DFT results

[PET-OMat-S (machine-learned potential)] triclinic W2Mo8AlNi in P-1, no. 2: unit cell volume = 185.3 Å³, number of atoms in the cell = 12
[r²SCAN+rVV10] monoclinic Cs2SiS3 in C2/m, no. 12: cell volume V = 779.5 Å³, number of atoms in the cell = 24
[r²SCAN+rVV10] InBi3 in R-3m: cell volume V (hexagonal axes, 24 atoms) = 780.7 Å³, volume per atom = 32.53 Å³
[SevenNet-0 (machine-learned potential)] tetragonal TaCu2 in I4/mmm, no. 139 (remark: doubtful: it relaxed to a cell whose proportions differ from the given one's by over 8%): unit cell volume = 84.33 Å³, number of formula units Z = 2
[r2SCAN] PdPt3In4 in Im-3m: unit cell volume (16 atoms) = 281.9 Å³
[WC] cubic PtBiS in P213, no. 198: volume of the unit cell (12 atoms) = 250.4 Å³
[MACE-MPA-0 (machine-learned potential)] tetragonal LiGaSnSe4 in I-4, no. 82: volume of the unit cell = 383.7 Å³, number of atoms in the cell = 14
[AM05] tetragonal Cs3CrO8 in I-42m, no. 121: unit cell volume = 440.4 Å³, number of formula units Z = 2
[PET-OMat-S (machine-learned potential)] tetragonal Cu2KSe2 in I4/mmm, no. 139: volume of the unit cell = 218.5 Å³, number of atoms in the cell = 10
[optB88-vdW] orthorhombic ZrTiSi2 in Pmmn, no. 59: unit-cell volume (8 atoms) = 135.0 Å³
[r2SCAN] monoclinic Sr2CaSn2N2 in P21/m, no. 11: volume of the conventional unit cell = 336.7 Å³, number of formula units Z = 2, volume per atom = 24.05 Å³
[HSE06] AgGeSiAs3 in P1: cell volume V (6 atoms) = 138.5 Å³
[PET-OMATPES (a learned potential that was trained on r²SCAN), at its own relaxed structure and not DFT's] rhombohedral cadmium dichloride in R-3m, no. 166: unit cell volume (hexagonal axes) = 234.8 Å³, number of formula units Z = 3
[r2SCAN] tetragonal Bi15PtV16O64 in I-4m2, no. 119: volume of the conventional unit cell (192 atoms) = 2717 Å³, volume per atom = 14.15 Å³
[r²SCAN+rVV10] tetragonal Sc2TiPt3 in P4/mmm, no. 123: volume of the unit cell (Z = 1) = 101.8 Å³
[PET-MAD-S 1.6 (machine-learned potential)] rhombohedral Na4CaBi2 in R-3m, no. 166: cell volume (hexagonal axes, 21 atoms) = 630.6 Å³
[PBEsol+D3(BJ)] rhombohedral BaSrAsBr in R3m, no. 160: volume of the conventional unit cell (hexagonal axes) = 392.1 Å³, number of atoms in the cell = 12, volume per atom = 32.68 Å³
[r2SCAN] orthorhombic Sc14ZrNb in Amm2, no. 38: unit cell volume (Z = 2) = 773.8 Å³
[r2SCAN] BaZnAgGe2 in I-4m2: cell volume V (10 atoms) = 223.3 Å³, volume per atom = 22.33 Å³
[r2SCAN] monoclinic Cu2CdGeS2Te2 in C2, no. 5: cell volume (Z = 2) = 382.3 Å³
[r2SCAN] monoclinic AcZn2PAs3N in Cm, no. 8: volume of the conventional unit cell (Z = 2) = 337.8 Å³
[LDA] rhombohedral Rb2K2BeP2 in R3m, no. 160: volume of the unit cell (hexagonal axes) = 658.7 Å³, number of atoms in the cell = 21
[HSE06] monoclinic ScAsP4 in P21/m, no. 11: unit-cell volume = 229.1 Å³, number of atoms in the cell = 12, volume per atom = 19.09 Å³
[revTPSS] Hf4SeS in P-6m2: volume of the conventional unit cell = 118.1 Å³, number of atoms in the cell = 6